When KNa2SmI6 in R3 is calculated with r2SCAN+rVV10, the energy offset between the first and second valence bands is 0.00 eV. When LiIO4 in P21/c is calculated with r2SCAN meta-GGA, the calculated energy gap is 2.91 eV. When Bi2GdO4I in P4/mmm (temp. 600 K) is calculated with r2SCAN meta-GGA, the cubic anharmonic force as a percentage of the harmonic force at classical thermal displacements is 22, the four-phonon scattering as a percentage of all scattering of heat-carrying phonons is 20 and the percentage contribution of tunneling to thermal conductivity is 11. When PdCuO2 in Pmmm is calculated with HSE06 hybrid DFT, the calculated energy gap is 0.85 eV. When Ti2HfS6 in R-3 is calculated with r2SCAN+D3(BJ), the softest optical mode frequency at q = 0 (negative if unstable) is 71.65 cm⁻¹. We ran r2SCAN+U on MoCeCa2O6 in P21/c and found that its depth of the other spin channel's band edge below the valence band maximum is 1.93 eV and its opposite-spin conduction band edge above the CBM is 0.17 eV. We ran r2SCAN with HSE06 band edges on an oxygen interstitial in Cd2Na14O9 in P-3 and found that its trap level Et − Ev (0/1+) is 0.59 eV, its trap depth Ec − Et (0/1+) is 2.29 eV, its trap level Et − Ev (1-/0) is 2.75 eV and its trap depth Ec − Et (1-/0) is 0.14 eV. We ran r2SCAN meta-GGA on ZnIr2Rh5 in I4/mmm and found that its plasma frequency is 5.29 eV, its Fermi velocity vF (rms) is 3.73 ×10⁵ m/s, its electrical resistivity times electron MFP is 7.18 ×10⁻¹⁶ Ω m², its ħω_p,min is 4.61 eV, its largest principal value of ωp is 5.60 eV and its ρ0λ along the best axis is 6.51 ×10⁻¹⁶ Ω m². We ran r2SCAN meta-GGA on InAgCoLa2 in P4/mmm and found that its spectral extent of optical hyperbolicity is 0.00 eV and its ⟨ε2^inter⟩ (800–2500 nm) is 40. We ran r2SCAN meta-GGA on Ti4MnRh5 in P4/mmm and found that its imaginary dielectric function ε2 (interband only) at 3 eV is 22 and its imaginary dielectric function ε2 (interband only) at 5 eV is 12. We ran r2SCAN meta-GGA on ordered Y4Sn2.5Ge0.5 in I-4 and found that its main component Vzz of the EFG tensor at Ge is 6.57 ×10²¹ V/m², its EFG asymmetry parameter η at the Ge site is 0.00, its Ge quadrupolar coupling constant CQ (absolute value) is 31.1 MHz and its highest Ge NQR frequency is 5.19 MHz. We ran r2SCAN meta-GGA on CdCu2Cl4 in P-42m and found that its energy above the convex hull is 68 meV atom⁻¹, its cohesive energy is 2.88 eV per atom and its volumetric mass density is 3.87 g cm⁻³.